1. MgZn4Se5 (space group P3m1): r²SCAN (remark: without LO-TO splitting) top optical phonon 340 cm⁻¹
2. K3Ba2US6 (space group C2/m): r2SCAN+rVV10 (remark: without LO-TO splitting) top optical phonon 304 cm⁻¹
3. CsCr(CO3)2 (space group R-3): r2SCAN+U (remark: without LO-TO splitting) top optical phonon 1414 cm⁻¹
4. PdCuBiO (space group P4/nmm): HSE (remark: without LO-TO splitting) top optical phonon 540 cm⁻¹
5. Ca2Fe(PO4)2·4H2O (space group P-1): r2SCAN+U (remark: without LO-TO splitting) top optical phonon 3304 cm⁻¹
6. GdScO2 (space group R-3m), P = 4 GPa: r²SCAN (remark: without LO-TO splitting) top optical phonon 654 cm⁻¹
7. CdHgS2 (space group R3m), P = 3 GPa: PET-OMat-S (machine-learned potential) (remark: without LO-TO splitting) top optical phonon 300 cm⁻¹
8. Sn4SiGe5 (space group R3m): GGA-PBEsol (remark: without LO-TO splitting) top optical phonon 355 cm⁻¹
9. CH3N3O2S (space group P-1), at 0.5 GPa: r2SCAN+D3(BJ) (remark: without LO-TO splitting) top optical phonon 3184 cm⁻¹
10. Ba3SSe2 (space group P-3m1): r²SCAN (remark: without LO-TO splitting) top optical phonon 208 cm⁻¹
11. rock-salt TiC (space group Fm-3m), -0.75% uniaxial strain along [001]: GGA-PBEsol (remark: without LO-TO splitting) top optical phonon 560 cm⁻¹
12. HfZrRu2Sb2 (space group P-4m2), +2.4% uniaxial strain along [110], other dimensions held: MACE-MPA-0 (machine-learned potential) (remark: without LO-TO splitting) top optical phonon 207 cm⁻¹
13. CdMgSSe (space group P3m1): PET-OMat-S (machine-learned potential) (remark: without LO-TO splitting) top optical phonon 353 cm⁻¹
14. AsSeCl (space group P3m1): LDA (remark: without LO-TO splitting) top optical phonon 281 cm⁻¹
15. Pb6SSe5 (space group C2/m), under biaxial strain of +0.5% in the (100) plane: PET-OMat-S (machine-learned potential) (remark: without LO-TO splitting) top optical phonon 158 cm⁻¹
16. B2 cobalt monoaluminide, under +3% shear between [001] and [110]: HSEsol (remark: without LO-TO splitting) top optical phonon 374 cm⁻¹
17. Y2NiRuO6 (space group P21/c): r2SCAN+U (remark: without LO-TO splitting) top optical phonon 665 cm⁻¹
18. Sr4CdS5 (space group I4/mmm): GGA-PBEsol (remark: without LO-TO splitting) top optical phonon 320 cm⁻¹